r2SCAN run on Nb1 S2 V1 (space group Pnma, #62) finished: theoretical band gap = 0.00 eV
HSE06 run on As4 Ca3 Ni2 Rh2 (space group P-3m1, #164) finished: theoretical band gap = 0.00 eV
HSE06 run on Bi1 Cr1 I6 (space group C2, #5) finished: theoretical band gap = 1.75 eV
PBEsol+D3(BJ) run on H4 I3 N1 Sn1 (space group R3, #146) finished: theoretical band gap = 0.61 eV